Calculated properties

lanthanum cobalt germanide (LaCo5Ge3) (space group Cmcm)
functional: r2SCAN
unit cell volume (36 atoms): 544.3 Å³
volume per atom: 15.12 Å³

Co-Cu compound CoCu5 (space group Pm)
functional: r2SCAN
cell volume V: 68.50 Å³
number of atoms in the cell: 6

lithium rhodium hydride (LiRhH) (space group P4/mmm)
functional: r2SCAN
unit-cell volume (Z = 1): 27.63 Å³

LiNO3 (space group R-3c)
functional: vdW-DF2
cell volume V (hexagonal axes, 30 atoms): 299.7 Å³

Ti-Mo compound TiMo (space group Cmmm)
functional: r2SCAN
volume of the conventional unit cell (Z = 10): 319.0 Å³

Sc-Mg-Zr compound ScMgZr (space group P4/nmm)
functional: r2SCAN
unit cell volume (Z = 2): 140.5 Å³

Ca-Sn compound CaSn (space group Cmcm)
functional: PBE
unit cell volume: 247.6 Å³
number of atoms in the cell: 8
volume per atom: 30.95 Å³

nickel ruthenium oxide (Ni13RuO14) (space group R-3)
functional: r²SCAN+U
unit cell volume (hexagonal axes, Z = 3): 777.8 Å³
volume per atom: 9.260 Å³

ZrSnTaSe4Te2 (space group Cm)
functional: HISS
cell volume V (18 atoms): 528.9 Å³

Ca8Ge7MoO24 (space group P-1)
functional: r²SCANh
conventional cell volume: 419.2 Å³
number of atoms in the cell: 40
volume per atom: 10.48 Å³

Ta16Cu2Au2AlGa3 (space group I422)
functional: PBEsol
cell volume V (48 atoms): 801.3 Å³

gallium aluminum oxide (GaAlO3) (space group R-3)
functional: SevenNet-0 (machine-learned potential)
unit cell volume (hexagonal axes, Z = 6): 282.6 Å³
volume per atom: 9.420 Å³

cesium sodium chromium fluoride (Cs2NaCrF6) (space group Fm-3m)
functional: LAK
volume of the conventional unit cell: 652.9 Å³
number of atoms in the cell: 40

MgSnCS (space group R3m)
functional: MACE-MPA-0 (machine-learned potential)
volume of the conventional unit cell (hexagonal axes): 250.2 Å³
number of formula units Z: 3
volume per atom: 20.85 Å³

BaLu2O3 (space group P-3m1)
functional: r²SCAN-L
conventional cell volume: 93.22 Å³
number of atoms in the cell: 6

K2MgGeS4 (space group I-42m)
functional: r2SCAN
volume of the unit cell (Z = 2): 382.2 Å³